Computed values

1. WMoTeSeS<sub>2</sub> (space group P3m1, #156): r²SCAN+rVV10 Fermi-level DOS including spin-orbit effects 0.06 per eV per atom
2. VCoB<sub>3</sub> (space group Cmcm, #63): r2SCAN elastic stiffness C11 515 GPa, elastic stiffness C12 155 GPa, elastic stiffness C13 166 GPa, elastic stiffness C22 693 GPa, elastic stiffness C23 150 GPa, elastic stiffness C33 626 GPa
3. Ni<sub>2</sub>Ag<sub>5</sub> (space group C2/m, #12): r2SCAN mean bond length between the Ni site and its 12 nearest neighbours 2.756 angstrom
4. Fe4CoGe2 (space group R-3m): r2SCAN magnitude of e²qQ/h at the Ge site 21.6 MHz, highest-frequency Ge NQR line 3.60 MHz
5. Ca<sub>3</sub>Cu<sub>2</sub>Ga<sub>2</sub> (space group Pbcm, #57): r2SCAN volume per atom 22.0 Å^3/atom
6. Rh<sub>4</sub>CuZn<sub>3</sub> (space group I4/mmm, #139), neutral zinc vacancy (site 2 of 2), 32-atom supercell, referenced to the pure elements: SOGGA (remark: doubtful: it includes the strain energy of another functional's geometry) formation enthalpy 3.17 eV
7. 10H-zinc sulfide, sulfur interstitial: r²SCAN with HSE06 band edges no. of unpaired e⁻ (charge +1) 1, no. of unpaired e⁻ (charge 0) 0.00, no. of unpaired e⁻ (charge -2) 0.00
8. FeGa2Al6 (space group P-62m): r2SCAN (remark: metallic, and in good metals electrons carry most of the heat) B/G 1.90, longitudinal sound velocity 5.97 km/s, shear wave velocity 3.32 km/s, average elastic wave velocity v<sub>m</sub> 3.70 km/s, Debye temperature 442 K, κ<sub>min</sub> 1.1 W/(m K)
9. Sc<sub>3</sub>AgAl<sub>2</sub> (space group P4/mmm, #123): SevenNet-l3i5 (machine-learned potential) (remark: without LO-TO splitting) top zone-centre optical mode 260 cm⁻¹
10. Zr2CoRh (space group Pmn21): r2SCAN total magnetic moment per atom 0.00 μB/atom
11. orthorhombic SrCaSi(101) contacted by trigonal SiTe<sub>2</sub>(01-11): r²SCAN+rVV10 with HSE06 band edges (remark: this method failed a lab check: a barrier's change between two metals on one substrate) φ<sub>Bn</sub> 0.596 eV, φ<sub>Bp</sub> 0.245 eV
12. Cs<sub>4</sub>ClI<sub>3</sub> (space group Cmmm, #65), neutral chlorine interstitial, 32-atom supercell: PBEsol net spin magnetic moment per cell 1 μB, maximum local spin moment 0.385 μB